We ran PBEsol+DMFT on V2Se3 (P21/m) and found that its electronic specific-heat coefficient γ is 16.170 mJ/(mol K²).

When TiCo6Sn6 (P6/mmm) is calculated with PBEsol+DMFT, the electronic specific-heat coefficient γ is 41.52 mJ/(mol K²).

When a (100) film of VGeSb (about 7 Å thick (on the ordered crystal's own axes), with Ta for the outermost V) is calculated with PBEsol+DMFT, the electronic specific-heat coefficient γ is 7.404 mJ/(mol K²).

We ran DFT-r2SCAN on ordered Rb0.5K0.5BH4 (R-3m) and found that its 50 K vibrational entropy is 11.4 J/(mol K), its 100 K vibrational entropy is 31.8 J/(mol K), its 200 K vibrational entropy is 67.2 J/(mol K), its 298 K vibrational entropy is 93.6 J/(mol K), its 600 K vibrational entropy is 153.0 J/(mol K) and its 1000 K vibrational entropy is 208.8 J/(mol K).

When ordered CdTe0.25Se0.25S0.5 (I-42m) is calculated with r2SCAN+rVV10, the heat capacity at 50 K and constant volume is 20.8 J/(mol K), the heat capacity at 100 K and constant volume is 34.8 J/(mol K), the heat capacity at 200 K and constant volume is 44.8 J/(mol K), the heat capacity at 298 K and constant volume is 47.4 J/(mol K), the heat capacity at 600 K and constant volume is 49.2 J/(mol K) and the heat capacity at 1000 K and constant volume is 49.6 J/(mol K).

We ran DFT-r2SCAN on Zr3Ni4Sb2As2 (I-42m) and found that its 50 K vibrational entropy is 23 J/(mol K), its 100 K vibrational entropy is 100 J/(mol K), its 200 K vibrational entropy is 243 J/(mol K), its 298 K vibrational entropy is 342 J/(mol K), its 600 K vibrational entropy is 527 J/(mol K) and its 1000 K vibrational entropy is 666 J/(mol K).

We ran DFT-r2SCAN on CaNi2P2 (P-3m1) and found that its convex hull distance ΔE_hull is 80 meV per atom, its E_coh per atom is 4.48 eV/atom, its density of states at the Fermi energy is 0.54 per eV per atom, its unrenormalised electronic heat capacity coefficient is 6.40 mJ/(mol K²) and its density is 4.54 g/cm³.

When Ba7PdAg4 (Cm) is calculated with DFT-r2SCAN, the convex hull distance ΔE_hull is 64 meV per atom, the E_coh per atom is 2.72 eV/atom, the density of states at the Fermi energy is 0.70 per eV per atom, the unrenormalised electronic heat capacity coefficient is 19.9 mJ/(mol K²) and the density is 4.91 g/cm³.

When Ca2PdPt3Ga4 (P-4m2) is calculated with DFT-r2SCAN, the convex hull distance ΔE_hull is 0.0 meV per atom, the E_coh per atom is 4.59 eV/atom, the density of states at the Fermi energy is 0.48 per eV per atom, the unrenormalised electronic heat capacity coefficient is 11.2 mJ/(mol K²), the density is 9.35 g/cm³ and the ΔHf (incl. SOC) is -0.909 eV/atom.

We ran DFT-r2SCAN on melt-quenched amorphous Zr–Co (81 at.% Zr and 19 at.% Co) (remark: a learned potential made the glass) and found that its vibrational entropy at 300 K is 4.67 k_B per atom and its zero-point energy per atom is 25.0 meV per atom.

We ran DFT-r2SCAN on La2MgGe (P4/mmm) and found that its convex hull distance ΔE_hull is 118 meV per atom, its E_coh per atom is 3.87 eV/atom, its density of states at the Fermi energy is 0.50 per eV per atom, its unrenormalised electronic heat capacity coefficient is 4.76 mJ/(mol K²) and its density is 5.44 g/cm³.

We ran DFT-r2SCAN on Ti4Ir5Cu (P4/mmm) and found that its convex hull distance ΔE_hull is 61 meV per atom, its E_coh per atom is 6.61 eV/atom, its density of states at the Fermi energy is 0.69 per eV per atom, its unrenormalised electronic heat capacity coefficient is 16.2 mJ/(mol K²), its density is 13.92 g/cm³ and its ΔHf (incl. SOC) is -0.774 eV/atom.

We ran DFT-r2SCAN on Mn6ZnGe6 (P6/mmm) and found that its convex hull distance ΔE_hull is 102 meV per atom, its E_coh per atom is 3.44 eV/atom, its density of states at the Fermi energy is 0.31 per eV per atom, its unrenormalised electronic heat capacity coefficient is 9.6 mJ/(mol K²) and its density is 7.35 g/cm³.

When Y3ZnSi3 (Imm2) is calculated with DFT-r2SCAN, the convex hull distance ΔE_hull is 42 meV per atom, the E_coh per atom is 4.76 eV/atom, the density of states at the Fermi energy is 0.43 per eV per atom, the unrenormalised electronic heat capacity coefficient is 7.00 mJ/(mol K²) and the density is 4.72 g/cm³.

When HfTi2NiPd3As4 (Pm) is calculated with DFT-r2SCAN, the convex hull distance ΔE_hull is 38 meV per atom, the E_coh per atom is 4.77 eV/atom, the density of states at the Fermi energy is 0.13 per eV per atom, the unrenormalised electronic heat capacity coefficient is 3.4 mJ/(mol K²), the density is 8.67 g/cm³ and the ΔHf (incl. SOC) is -0.757 eV/atom.

We ran r2SCAN+rVV10 on glassy Sb–Te–Se (12 at.% Sb, 49 at.% Te and 39 at.% Se) (remark: a learned potential made the glass) and found that its vibrational entropy at 300 K is 5.86 k_B per atom and its zero-point energy per atom is 18.9 meV per atom.

We ran r2SCAN+rVV10 on ScInSe2 (R-3m) and found that its 50 K vibrational entropy is 32.0 J/(mol K), its 100 K vibrational entropy is 73.6 J/(mol K), its 200 K vibrational entropy is 132.4 J/(mol K), its 298 K vibrational entropy is 170.0 J/(mol K), its 600 K vibrational entropy is 238.4 J/(mol K) and its 1000 K vibrational entropy is 289.2 J/(mol K).

We ran r2SCAN+rVV10, harmonic, at constant volume on InSn2Te3 (P-3m1) and found that its Cv (r2SCAN, harmonic, T = 298 K) is 147.6 J/(mol K).

We ran DFT-r2SCAN on Ga3SiCN3 (Pm) and found that its 50 K vibrational entropy is 3.2 J/(mol K), its 100 K vibrational entropy is 20.8 J/(mol K), its 200 K vibrational entropy is 66.4 J/(mol K), its 298 K vibrational entropy is 112.0 J/(mol K), its 600 K vibrational entropy is 220.8 J/(mol K) and its 1000 K vibrational entropy is 315.2 J/(mol K).

When Ta3W2Ru (P4/mmm) is calculated with DFT-r2SCAN, the convex hull distance ΔE_hull is 11 meV per atom, the E_coh per atom is 7.94 eV/atom, the density of states at the Fermi energy is 0.46 per eV per atom, the unrenormalised electronic heat capacity coefficient is 6.48 mJ/(mol K²), the density is 17 g/cm³ and the ΔHf (incl. SOC) is -0.258 eV/atom.

We ran DFT-r2SCAN on V12Al3Sb (Pmmm) and found that its convex hull distance ΔE_hull is 84 meV per atom, its E_coh per atom is 4.53 eV/atom, its density of states at the Fermi energy is 1.22 per eV per atom, its unrenormalised electronic heat capacity coefficient is 45.9 mJ/(mol K²), its density is 5.98 g/cm³ and its ΔHf (incl. SOC) is -0.193 eV/atom.

We ran DFT-r2SCAN on glassy WSiN (atomic ratio W:Si:N = 60:20:20) (remark: a learned potential made the glass) and found that its vibrational entropy at 300 K is 3.38 k_B per atom and its zero-point energy per atom is 48.8 meV per atom.

When La2NiGa (P4/mmm) is calculated with PBEsol+DMFT, the electronic specific-heat coefficient γ is 7.956 mJ/(mol K²).

When FeSn with copper occupying 4 out of 12 iron sites is calculated with DFT-r2SCAN (remark: it fails the test of stability), the relative volume of formation is -5.29 %, the enthalpy of formation is 0.0440 eV/atom and the ΔE vs. competing phases is 0.0613 eV/atom.